compound & symmetry & theory & cell volume V [Å³] & number of formula units Z \\
\hline
SnHfO$_4$ & P$\bar{4}$m2, tetragonal & WC & 67.30 & 1 \\